{"compound": "scheelite-type BaWO4", "space_group": "I41/a", "method": "DFT (r2SCAN)", "E_form [eV atom⁻¹]": -2.88, "observed": "formation enthalpy = -402 kcal/mol (298 K)"}
{"compound": "tetragonal Cu2BaO2", "space_group": "I4_1/amd, No. 141", "method": "PBE0", "E_form [eV atom⁻¹]": -1.45}
{"compound": "tetragonal Pd5Mn3", "space_group": "P4/mmm, No. 123", "method": "DFT (r2SCAN)", "E_form [eV atom⁻¹]": -0.46}
{"compound": "Li2RbPSeS3", "space_group": "Cm", "method": "DFT (PBEsol)", "E_form [eV atom⁻¹]": -0.94}
{"compound": "monoclinic Hf2PuNa3Te6", "space_group": "C2/m, No. 12", "method": "r2SCAN+rVV10", "E_form [eV atom⁻¹]": -1.11}
{"compound": "tetragonal Am3CrN5", "space_group": "I4/mcm, No. 140", "method": "DFT (r2SCAN)", "E_form [eV atom⁻¹]": -1.13}
{"compound": "rhombohedral CrNa2KBr6", "space_group": "R3, No. 146", "method": "r2SCAN+U+rVV10", "E_form [eV atom⁻¹]": -1.46}
{"compound": "honeycomb IrNa2O3", "method": "DFT (LDA)", "E_form [eV atom⁻¹]": -1.46}